Calculated properties

Rb₈H₃O (R3̄m) / r2SCAN+rVV10 / barrier height for layer gliding: 0.19 meV Å⁻² / sliding energy barrier (higher value if there are two interlayer gaps): 0.19 meV Å⁻²
Mg₅AgAu₂In₂ (P4/mbm) / r²SCAN / spectral width of the indefinite-permittivity range: 0.00 eV / average interband dielectric loss factor ε″ over the 800–2500 nm band: 70
K₄ScPu₃O₁₂ (I4/m) / r2SCAN+U / calculated band gap: 1.28 eV
GeSi7 (Pmm2), +2% uniaxial strain along [001] / Tersoff (force field) / elastic strain energy: 2.393 meV/atom / uniaxial tensile stress (negative in compression): 1.908 GPa
Ag2CuGeTe4 (I-4) / r2SCAN+rVV10 / Ag 4d PDOS at EF (states/eV/Ag atom): 0.24 / Cu 3d PDOS at EF (states/eV/Cu atom): 0.53 / Ge 4s PDOS at EF (states/eV/Ge atom): 0.015 / Ge 4p PDOS at EF (states/eV/Ge atom): 0.064 / Te 5s PDOS at EF (states/eV/Te atom): 0.008 / Te 5p PDOS at EF (states/eV/Te atom): 0.86
C₁₄H₁₈ClNO₂ (P1̄) / r2SCAN+rVV10 / unsigned quadrupole coupling constant (QCC) of Cl: 67.7 MHz / highest ν_NQR(Cl): 33.9 MHz
Cd3Zn3TeS3Se2 (Cm) / GGA-PBEsol / G_VRH: 21.61 GPa / aggregate Young's modulus Y (VRH): 57.88 GPa / highest Γ-point phonon frequency of the simulation cell: 308.2 cm^-1 / mixing energy relative to Cd₃Zn₃S₄Se₂ and Cd₃Zn₃Te₄Se₂ in the Cm structure: 9.517 meV/atom / isotropic Poisson ratio (VRH): 0.339 / speed of sound (longitudinal, polycrystalline): 4.130 km/s
WNi₆Sb (P3̄m1) / r²SCAN / density: 11.29 g/cm3 / energy relative to competing phases: 89 meV/atom / cohesive energy Ec: 4.82 eV/atom / DOS at EF: 0.90 per eV per atom
Ag8Ga2Al3 (C2/m) / r²SCAN / DOS at the Fermi level: 0.25 per eV per atom
t-LaNbO₄ / r2SCAN+SOC / magnitude of the valence-band spin splitting: 0.00 meV / linear-in-k valence-band spin-splitting parameter: 0.00 eV Å / conduction-band spin splitting: 0.00 meV / conduction-band spin-splitting constant α: 0.00 eV Å
Y₂CoGe₂ (C2/m) / r²SCAN / average Co spin magnetic moment within the atomic sphere: 1.21 Bohr magnetons
FePt (C2/m) / r²SCAN / C11: 343 GPa / C12: 114 GPa / C13: 154 GPa / C22: 364 GPa / C23: 149 GPa / C33: 320 GPa
stannite CuZn₂InS₄ (I4̄2m) / the study of doping limits (r2SCAN, against HSE06's band edges) / EC − EF at the n-type doping limit: 0.43 eV / p-type Fermi-level pinning energy above the valence-band maximum: 0.43 eV / larger of the n-type and p-type doping limits: 0.43 eV
amorphous Si56Al35Zr9 oxynitride with 34% N / r²SCAN (remark: a learned potential made the glass) / total dielectric constant (electronic + ionic): 8.220
SrLaON (Pbcm) / r²SCAN / electron effective mass along the c axis: 0.51 m_e / me* along b: 0.55 m_e / electron mass parallel to the a-axis: 1.1 m_e
Zr₅Pb₃Si (P6₃/mcm) / r²SCAN / C11: 211 GPa / C12: 70.6 GPa / C13: 55.2 GPa / C33: 198 GPa / C44: 70.2 GPa
CuSbF₆ (Fm3̄m) / LDA / net magnetic moment μ: 0.00 μB/atom
TiPd₅ (Cmmm) / r²SCAN / ΔHf: -0.49 eV/atom
RhPdAgIn (F-43m) / r²SCAN / average volume per atom: 16.2 Å³ per atom
ZnSnP₂ (110) [I4̄2d]/BaTiO₃ (010) [Amm2] heterostructure / r2SCAN+rVV10 with HSE06 band edges / barrier height for holes going from the film to the substrate: 3.20 eV / barrier height for electrons going from the substrate to the film: 1.41 eV
BaHgSe₂ (Pmc2₁), F dopant on a Se site (FSe), site 2b at 0.5 0.02 0.28 / HSE / (-/+) thermodynamic transition level above the valence band edge: 1.18 eV / (-/+) thermodynamic transition level below the conduction band edge: 0.38 eV
YOBr/Bi₂Se₃ vdW heterojunction / r2SCAN+rVV10 / interface binding energy: 11.4 meV Å⁻² / vertical distance between the layers: 3.47 Å / potential step due to the interface dipole: -0.0765 eV
LiLuF₄ (I4₁/a) / r²SCAN / highest polar LO phonon frequency: 585 cm^-1
Ga₂GeO₄ (Ama2) / r²SCAN / C44: 12.0 GPa / C55: 45.9 GPa / C66: 18.5 GPa
RbTc₂F₁₁ (Ibam) / r²SCAN / Bader partial charge averaged over Rb sites: 0.95 e / Bader partial charge averaged over Tc sites: 2.72 e / Bader partial charge averaged over F sites: -0.58 e
junction between Sr₀.₅Pb₀.₅ZrO₃ and BiInO₃ on a (001) BiInO₃ substrate / a dielectric-dependent hybrid+SOC / barrier height for holes going from the first layer to the second layer: 0.096 eV / calculated Eg(first layer): 4.259 eV / calculated Eg(second layer): 3.432 eV
Ba2Nd2Fe4O11 (Cmmm) / r2SCAN+U / bulk modulus B: 159 GPa
BiInTeO₆ (P3̄1c) / r²SCAN (remark: without LO-TO splitting) / highest Γ-point phonon frequency: 689 cm^-1
LaCO (C2/m), V_La migration, ion charge: 3, path: the easiest that leads in all three directions / r2SCAN on a learned potential's paths / Em (3D): 3.07 eV
K3Sr(BO3)2 (P-3m1) / r²SCAN / Bader partial charge averaged over K sites: 0.86 e / Bader partial charge averaged over Sr sites: 1.65 e / Bader partial charge averaged over B sites: 2.40 e / Bader partial charge averaged over O sites: -1.50 e
HfGeS (P4/nmm) / PBEsol+SOC / maximum phonon energy: 39 meV
Cu₃Zn₃Te₂O₁₂ (I2₁3) / r2SCAN+U / ΔHf: -1.24 eV/atom